When Sr₂PtAg₃ (No. 8) is calculated with r2SCAN meta-GGA, the Fermi-level DOS projected onto Sr 4d orbitals (per eV per Sr atom) is 0.35, the Fermi-level DOS projected onto Pt 5d orbitals (per eV per Pt atom) is 0.19 and the Fermi-level DOS projected onto Ag 4d orbitals (per eV per Ag atom) is 0.029.